Compound  Symmetry  Method  Depth of the other spin channel's band edge below the valence band maximum [eV]  Fully spin-polarised energy range at the bottom of the conduction band [eV]
Rb3Sc2PuS6  C2/m  r2SCAN+rVV10  1.38  0.19
Cs3AgCa2F9  C2/m  r2SCAN meta-GGA  0.37  4.77
Rb₂HgAcF₈  P1̄, #2  r2SCAN meta-GGA  0.21  3.68
Fe₂PdBr₆Cl₂  P3̄, #147  r2SCAN+U+rVV10  0.48  0.40
Ag₃UI₂F₆  C2/m, #12  r2SCAN+U  0.00  0.06
La3Fe4CmO12  Pm  r2SCAN+U  0.04  0.01
YUCl6  R-3  r2SCAN+U  2.96  0.21
Rb₄La₃PuSe₈  R3̄m, #166  r2SCAN+rVV10  1.02  0.68
Li₃Ca₂IrO₆  C2/m, #12  r2SCAN meta-GGA  0.30  2.43
Mn₃O₂F₄  C2, #5  r2SCAN+U  1.92  2.69